First-principles data

KAcCuO3 (space group C2/m) was studied in HSE06, where its calculated electronic band gap equals 3.16 eV.
Ca2Au2PBi (space group P3m1) (4 GPa) was studied in HSE06, where its lowest zone-centre optic mode frequency (negative when imaginary) equals 51.84 cm⁻¹.
Sc2CF2 (space group P-3m1) was studied in r2SCAN+rVV10 (remark: without LO-TO splitting), where its highest phonon wavenumber at q = 0 (without LO–TO splitting) equals 660 cm⁻¹.
Within r²SCAN, HfTi2Ni2Pd2As4 (space group Pm) is found to have a Fermi-level DOS projected onto Hf 5d orbitals (per eV per Hf atom) of 0.15, a Fermi-level DOS projected onto Ti 3d orbitals (per eV per Ti atom) of 0.35, a Fermi-level DOS projected onto Ni 3d orbitals (per eV per Ni atom) of 0.15, a Fermi-level DOS projected onto Pd 4d orbitals (per eV per Pd atom) of 0.060, a Fermi-level DOS projected onto As 4s orbitals (per eV per As atom) of 0.004 and a Fermi-level DOS projected onto As 4p orbitals (per eV per As atom) of 0.059.
TiBi4 (space group Ibam) was studied in r2SCAN+rVV10, where its N(EF) with SOC equals 0.49 per eV per atom.
Within r²SCAN, Fe8Co (space group I4/mmm) is found to have a formation energy per atom of -0.06 eV atom⁻¹.
Within r²SCAN, Cs3SbF6 (space group R3) is found to have a ΔE_hull of 49 meV per atom, a cohesion energy of 3.78 eV atom⁻¹, a density ρ of 4.48 g cm⁻³ and a spin-orbit-corrected formation energy per atom of -2.788 eV atom⁻¹.
AlTiN2 (space group R-3m) was studied in r2SCAN+rVV10, where its smallest principal plasma frequency ħω_p equals 3.28 eV, its plasma frequency anisotropy ωp,mid/ωp,max along the principal axes equals 1, its fraction of incident solar radiation absorbed by a flat surface equals 49 %, its visible light transmittance of a film 10 nm thick equals 90 %, its −Re(ε)/Im(ε) at a wavelength of 633 nm equals 0.00 and its reflectivity at 633 nm equals 50 %.